Computed values

Q: What does DFT-PBE give for InB4Sb5 in No. 160?
A: The unit cell volume (hexagonal axes, 30 atoms) is 656.9 Å³ and the volume per atom is 21.90 Å³.

Task: estimate the DFT-PBEsol result for CaMn2Se4 in No. 227 (remark: not the ground state).
Answer: unit cell volume (56 atoms) 1351 Å³

Task: estimate the DFT (LDA) result for PtMnSb in No. 119 (remark: not the ground state).
Answer: volume of the conventional unit cell 113.4 Å³ and number of atoms in the cell 6

Task: estimate the PET-OMat-S (machine-learned potential) result for Ge3Si5 in No. 25.
Answer: unit cell volume 172.3 Å³ and number of formula units Z 1

Task: estimate the r2SCAN+D3(BJ) result for Ir4CuAuZn6 in No. 12.
Answer: cell volume 323.1 Å³, number of formula units Z 2 and volume per atom 13.46 Å³

Q: What does GFN1-xTB (tight binding) give for In7P5Sb2 in R3m?
A: The cell volume (hexagonal axes) is 1197 Å³ and the number of atoms in the cell is 42.

Q: What does PET-OMAD-S (machine-learned potential) give for C40 CrSi2?
A: The unit cell volume (Z = 3) is 104.4 Å³.

Task: estimate the r2SCAN+rVV10 result for SrBi3O6 in No. 148.
Answer: unit-cell volume (hexagonal axes, 60 atoms) 964.8 Å³